Within r²SCAN, ScNiAl in Pnma is found to have an elastic constant (C11) of 163 GPa, an elastic constant (C12) of 75.6 GPa, an elastic constant (C13) of 91.8 GPa, an elastic constant (C22) of 196 GPa, an elastic constant (C23) of 94.7 GPa and an elastic constant (C33) of 173 GPa.

Within r²SCAN, AgCuSe$_{2}$ in No. 12 is found to have an elastic constant (C44) of 12.0 GPa, an elastic constant (C55) of 16.8 GPa, an elastic constant (C66) of 2.9 GPa, an elastic constant (C15) of -6.0 GPa, an elastic constant (C25) of 6.3 GPa and an elastic constant (C35) of 2.4 GPa.